First-principles data

Sr2PbO4 (I4/mmm, #139) by DFT (PBEsol) => cell volume (14 atoms) 226.1 Å³
AuCu3-type UAl3 by r2SCAN meta-GGA => cell volume 78.84 Å³, number of atoms in the cell 4
MgCu2SiS2Se2 (Fmm2, #42) by SevenNet-0 (machine-learned potential) => cell volume 660.5 Å³, number of formula units Z 4
BaBi2Si3O9(TeO3) (P213, #198) by r2SCAN meta-GGA => cell volume 1100 Å³, number of formula units Z 4, volume per atom 14.48 Å³